Calculated properties

crystal & symmetry & lab value & method & result \\
\hline
Na2Sc2TcO6 & C2/m & - & DFT-r2SCAN & AFM–PM transition temperature T$_{N}$ 5.3 K; mean-field critical temperature 7.1 K; Θ$_{CW}$ 2.8 K; bandwidth of the spin-wave dispersion 1.8 meV; highest magnon speed 0.45 km s⁻¹; smallest spin wave velocity 0.28 km s⁻¹ \\
orthorhombic Cu(O$_{2}$)F & Pmn2$_{1}$, no. 31 & - & DFT-r2SCAN & AFM–PM transition temperature T$_{N}$ 203 K; mean-field critical temperature 307 K; Θ$_{CW}$ -256 K; bandwidth of the spin-wave dispersion 242 meV; highest magnon speed 93 km s⁻¹; smallest spin wave velocity 30 km s⁻¹ \\
orthorhombic NaMnS$_{2}$ & Pmn2$_{1}$, no. 31 & - & DFT-r2SCAN & AFM–PM transition temperature T$_{N}$ 79 K; mean-field critical temperature 190 K; Θ$_{CW}$ -346 K \\
rhombohedral Mg$_{2}$NiWO$_{6}$ & R3, no. 146 & - & r²SCAN+U & AFM–PM transition temperature T$_{N}$ 13 K; mean-field critical temperature 15 K; Θ$_{CW}$ -14 K; bandwidth of the spin-wave dispersion 3.9 meV; highest magnon speed 2.7 km s⁻¹; smallest spin wave velocity 1.8 km s⁻¹ \\
tetragonal NiCrSbO$_{6}$ & P4$_{2}$nm, no. 102 & - & r²SCAN+U & AFM–PM transition temperature T$_{N}$ 167 K; mean-field critical temperature 246 K; Θ$_{CW}$ 104 K; bandwidth of the spin-wave dispersion 140 meV; highest magnon speed 13 km s⁻¹ \\
monoclinic Sr$_{2}$NiWO$_{6}$ & C2/m, no. 12 & Sr2NiWO6 (I4/m): Néel temperature = 54 K (bulk form); Sr2NiWO6 (double perovskite, I4/m): Curie-Weiss temperature = -175 K & r²SCAN+U & AFM–PM transition temperature T$_{N}$ 36 K; mean-field critical temperature 48 K; Θ$_{CW}$ -52 K; bandwidth of the spin-wave dispersion 13 meV; highest magnon speed 9.1 km s⁻¹ \\
monoclinic Mn$_{2}$P$_{2}$S$_{7}$ & C2, no. 5 & - & DFT-r2SCAN & AFM–PM transition temperature T$_{N}$ 69 K; mean-field critical temperature 161 K; Θ$_{CW}$ -191 K \\
rhombohedral BaSrRu$_{2}$O$_{8}$ & R-3, no. 148 & - & DFT-r2SCAN & AFM–PM transition temperature T$_{N}$ 10 K; mean-field critical temperature 13 K; Θ$_{CW}$ -1.9 K; bandwidth of the spin-wave dispersion 4.9 meV; highest magnon speed 1.2 km s⁻¹ \\
olivine LiFeAsO4 & Pnma & - & r²SCAN+U & AFM–PM transition temperature T$_{N}$ 32 K; mean-field critical temperature 48 K; Θ$_{CW}$ -61 K; bandwidth of the spin-wave dispersion 7.0 meV; highest magnon speed 2.3 km s⁻¹ \\
orthorhombic Ba$_{2}$MnScS$_{5}$ & Cmc2$_{1}$, no. 36 & - & r²SCAN+rVV10 & AFM–PM transition temperature T$_{N}$ 114 K; mean-field critical temperature 330 K; Θ$_{CW}$ -190 K; bandwidth of the spin-wave dispersion 45 meV; highest magnon speed 23 km s⁻¹ \\
trigonal FePtSbO$_{6}$ & P-31c, no. 163 & - & r²SCAN+U & AFM–PM transition temperature T$_{N}$ 50 K; mean-field critical temperature 64 K; Θ$_{CW}$ -75 K; bandwidth of the spin-wave dispersion 7.1 meV; highest magnon speed 4.7 km s⁻¹; smallest spin wave velocity 3.4 km s⁻¹ \\
orthorhombic NaAgMnBr$_{4}$ & Imma, no. 74 & - & r²SCAN+U+rVV10 & AFM–PM transition temperature T$_{N}$ 1.3 K; mean-field critical temperature 3.3 K; Θ$_{CW}$ -10 K; bandwidth of the spin-wave dispersion 0.60 meV \\
tetragonal Sr$_{3}$Ag$_{2}$Fe$_{2}$O$_{5}$Se$_{2}$ & I4/mmm, no. 139 & - & DFT-r2SCAN & AFM–PM transition temperature T$_{N}$ 567 K; mean-field critical temperature 1330 K; Θ$_{CW}$ -1570 K; bandwidth of the spin-wave dispersion 140 meV; highest magnon speed 48 km s⁻¹ \\
monoclinic Na$_{4}$Fe$_{2}$O$_{5}$ & P2$_{1}$/c, no. 14 & - & DFT-r2SCAN & AFM–PM transition temperature T$_{N}$ 401 K; mean-field critical temperature 1050 K; Θ$_{CW}$ -1040 K; bandwidth of the spin-wave dispersion 116 meV; highest magnon speed 40 km s⁻¹; smallest spin wave velocity 4.3 km s⁻¹ \\
RbTl2MnCl5 & I4/mcm & - & r²SCAN+U+rVV10 & AFM–PM transition temperature T$_{N}$ 4.1 K; mean-field critical temperature 5.8 K; Θ$_{CW}$ -5.8 K; bandwidth of the spin-wave dispersion 0.59 meV; highest magnon speed 0.33 km s⁻¹ \\
monoclinic NaCrTiS$_{4}$ & Cm, no. 8 & - & DFT-r2SCAN & AFM–PM transition temperature T$_{N}$ 45 K; mean-field critical temperature 79 K; Θ$_{CW}$ -7.7 K; bandwidth of the spin-wave dispersion 24 meV; highest magnon speed 6.6 km s⁻¹; smallest spin wave velocity 1.3 km s⁻¹ \\